1. Tb2O(SeO3)2 (P4_2/ncm, tetragonal): DFT (r2SCAN) Se–O nearest-neighbor distance 1.71 Å, Tb–O nearest-neighbor distance 2.25 Å
2. LiScGe (P-62m): DFT (r2SCAN) Li–Ge nearest-neighbor distance 2.56 Å, Sc–Ge nearest-neighbor distance 2.84 Å